First-principles data

AuNi2Ba8 [C2/m]
functional: r2SCAN meta-GGA
hull distance: 88 meV/atom
cohesive energy: 2.71 eV per atom
Fermi-level density of states: 0.72 per eV per atom
unrenormalised electronic heat capacity coefficient: 18.6 mJ/(mol K²)
mass density: 4.39 g/cm³
ΔEf with SOC: -0.074 eV per atom

Ir12Rh3Ni [P4/mmm]
functional: r2SCAN meta-GGA
hull distance: 33 meV/atom
cohesive energy: 6.64 eV per atom
Fermi-level density of states: 0.95 per eV per atom
unrenormalised electronic heat capacity coefficient: 35.8 mJ/(mol K²)
mass density: 19.91 g/cm³
ΔEf with SOC: -0.001 eV per atom

Tl2K2Te2S [C2/m]
functional: r²SCAN+rVV10
hull distance: 62 meV/atom
cohesive energy: 2.80 eV per atom
Fermi-level density of states: 0.03 per eV per atom
unrenormalised electronic heat capacity coefficient: 0.56 mJ/(mol K²)
mass density: 5.12 g/cm³
ΔEf with SOC: -0.698 eV per atom

Np2BaF11 [Ibam]
functional: r2SCAN meta-GGA
hull distance: 3 meV/atom
cohesive energy: 5.34 eV per atom
Fermi-level density of states: 0.74 per eV per atom
unrenormalised electronic heat capacity coefficient: 24.6 mJ/(mol K²)
mass density: 4.95 g/cm³
ΔEf with SOC: -3.905 eV per atom

Mg5In6Bi [Immm]
functional: r2SCAN meta-GGA
hull distance: 75 meV/atom
cohesive energy: 2.18 eV per atom
Fermi-level density of states: 0.41 per eV per atom
unrenormalised electronic heat capacity coefficient: 11.8 mJ/(mol K²)
mass density: 5.89 g/cm³
ΔEf with SOC: -0.080 eV per atom

Au2Ba3 [R-3m]
functional: r²SCAN+rVV10
hull distance: 42 meV/atom
cohesive energy: 3.45 eV per atom
Fermi-level density of states: 0.40 per eV per atom
unrenormalised electronic heat capacity coefficient: 4.70 mJ/(mol K²)
mass density: 6.21 g/cm³
ΔEf with SOC: -0.577 eV per atom

LaBi2Sb2 [Cmcm]
functional: r²SCAN+rVV10
hull distance: 100 meV/atom
cohesive energy: 3.51 eV per atom
Fermi-level density of states: 0.37 per eV per atom
unrenormalised electronic heat capacity coefficient: 4.30 mJ/(mol K²)
mass density: 8.44 g/cm³
ΔEf with SOC: -0.528 eV per atom

RhLiP [P4/nmm]
functional: r2SCAN meta-GGA
hull distance: 82 meV/atom
cohesive energy: 4.27 eV per atom
Fermi-level density of states: 0.68 per eV per atom
unrenormalised electronic heat capacity coefficient: 4.77 mJ/(mol K²)
mass density: 5.21 g/cm³